Computed values

r2SCAN gives trigonal YCu8Zn3 [P3m1] an Y 4d orbital occupancy per atom of 2.6, a normalized first moment of the occupied Y 4d projected density of states about EF of -2.89 eV, a Cu 3d orbital occupancy per atom of 9.8, a normalized first moment of the occupied Cu 3d projected density of states about EF of -3.31 eV, a Zn 3d orbital occupancy per atom of 10 and a normalized first moment of the occupied Zn 3d projected density of states about EF of -7.51 eV.

r2SCAN+U gives Ca2Cr2O7 [C2/m] a Cr 3d orbital occupancy per atom of 3.9, a centroid of the occupied Cr 3d PDOS (E_VBM = 0) of -4.84 eV, an O 2p orbital occupancy per atom of 4.9 and a centroid of the occupied O 2p PDOS (E_VBM = 0) of -3.89 eV.